Crystal & Space group & Functional & Remark & Result \\
\hline
Co1 S6 Sc2 Sr1 & P63/mcm & r2SCAN & the magnetic order is undecided & total spin moment 0.00 μB per formula unit \\
Rh1 S3 V1 & R3c & r2SCAN+rVV10 & - & magnetic moment 2.0 μB per formula unit \\
Al2 Ca1 P2 Te1 & R3m & r2SCAN & - & total spin moment 0.00 μB per formula unit \\
Al2 As1 Cu1 Se2 & I-4m2 & HSE06 & - & total magnetic moment 0.00 μB per formula unit \\
CsBePSe4 & I-4 & r2SCAN+rVV10 & - & magnetic moment per formula unit 0.00 μB \\
NiAs-type TiAs & P63/mmc & r2SCAN & - & magnetic moment 0.00 μB/formula unit \\
Co1 Fe1 Lu1 & Imma & r2SCAN & - & total magnetic moment per formula unit 3.22 μB \\
C4 Co1 N4 Se4 Zn1 & I-4 & HISS & another spin order may be lower & magnetic moment 3.00 μB/formula unit \\
Ir2 Mg1 Sc1 & Fm-3m & r2SCAN & - & net magnetic moment per f.u. 0.00 μB \\
Hf1 Ti2 Zn1 & P4/mmm & r2SCAN & - & total spin moment per formula unit 0.00 μB \\
Cs1 Gd1 Mn1 Te3 & Cmcm & r2SCAN+rVV10 & - & magnetic moment per formula unit 0.00 μB \\
LiReSbBi & I4/mmm & r2SCAN & doubtful; another spin order may be lower & total spin moment 0.51 μB/formula unit \\
Ca3Pd4As4 & Immm & r2SCAN & - & net magnetic moment per f.u. 0.00 μB \\
Ba6Ru2ON6 & R-3 & r2SCAN & - & net magnetic moment 0.00 μB per formula unit \\
Cd1 Li2 Se4 Si1 & P21 & r2SCAN+rVV10 & - & net moment per formula unit 0.00 μB \\
Al1 Ru1 Ti1 & I4mm & r2SCAN & another spin order may be lower & magnetic moment per formula unit 0.97 μB \\